First-principles data

CH$_{3}$Br [Cmc2$_{1}$]; r2SCAN+rVV10; electron effective mass m* 0.87 mₑ
CsRbKAuPb$_{3}$Sn [P2$_{1}$/m], (1 1 0) surface; r2SCAN+rVV10; surface ionization potential 2.53 eV
Ba2GaAsO [P21/m], at 600 K; r2SCAN+rVV10; cubic force at classical thermal amplitudes (% of harmonic) 29; percent 4-phonon contribution to τ⁻¹ of heat-carrying phonons 19; wave-like tunneling share of κ$_{L}$ in percent 20
ScLiSTe [R-3m]; PBEsol; elastic tensor component C$_{13}$ 36.42 GPa; elastic tensor component C$_{33}$ 85.40 GPa; elastic tensor component C$_{44}$ 29.10 GPa; ν$_{VRH}$ 0.345; polycrystalline P-wave velocity 4.361 km s⁻¹; aggregate shear-wave velocity V$_{S}$ 2.122 km s⁻¹
Ge3O4 [P42/mbc]; HSE06; optical dielectric constant 4.63; index of refraction (n) 2.15; birefringence 0.050; reflectivity below the band gap 0.134; electronic polarisability 11.9 Å³ per formula unit
Y$_{2}$Ni$_{2}$Al intermetallic [Immm]; r²SCAN; elastic constant C$_{11}$ 158 GPa; elastic constant C$_{12}$ 66.6 GPa; elastic constant C$_{13}$ 83.6 GPa; elastic constant C$_{22}$ 161 GPa; elastic constant C$_{23}$ 57.3 GPa; elastic constant C$_{33}$ 135 GPa
CuAu-ordered CuInS$_{2}$; LDA; lowest optical-branch frequency at the BZ center (negative for an imaginary mode) 67.10 1/cm
RhPTe [Pbca]; r²SCAN; F$_{vib}$(50 K) 41 meV atom⁻¹; F$_{vib}$(100 K) 39 meV atom⁻¹; F$_{vib}$(200 K) 25 meV atom⁻¹; F$_{vib}$(298 K) 2 meV atom⁻¹; F$_{vib}$(600 K) -111 meV atom⁻¹; F$_{vib}$(1000 K) -320 meV atom⁻¹
NpNi$_{4}$Hg intermetallic [F-43m]; r²SCAN; real permittivity ε′ at 633 nm 0.21; dielectric loss factor ε″ at 633 nm wavelength 25
silver protactinium niobium oxide AgPa$_{2}$NbO$_{8}$ [I-4]; r²SCAN; energy above hull (E$_{hull}$) 37 meV atom⁻¹; cohesive energy of the solid 6.81 eV per atom; theoretical density 8.32 g/cm3; ΔE$_{f}$ with SOC -3.095 eV per atom
arsenic-tellurium-selenium glass (23 at.% As, 16 at.% Te and 61 at.% Se); r2SCAN+rVV10 (remark: a learned potential made the glass); harmonic heat capacity at 100 K 0.214 kJ/(kg K); harmonic heat capacity at 150 K 0.249 kJ/(kg K); harmonic heat capacity at 200 K 0.265 kJ/(kg K); harmonic heat capacity at 250 K 0.273 kJ/(kg K); harmonic heat capacity at 300 K 0.278 kJ/(kg K); harmonic heat capacity at 400 K 0.284 kJ/(kg K)
ZrCoRhSn intermetallic [F-43m]; r²SCAN; unscreened Drude plasma energy 1.99 eV; energy of the lowest plasmon mode 14.76 eV; onset of interband transitions 0.74 eV; solar absorptance of an opaque sample 52 %; daylight transmittance of a 10 nm film 16 %; mean ε2 over 800–2500 nm (interband only, no Drude term) 9.7